Calculated properties

With PBEsol+SOC, we obtain for D019 Fe₃Ga a total magnetic moment of 6.36 μB/formula unit.

With r²SCAN, we obtain for lanthanum iron boride (La₂FeB₁₀) (space group Pbam) a total magnetic moment of 0.00 μB/formula unit.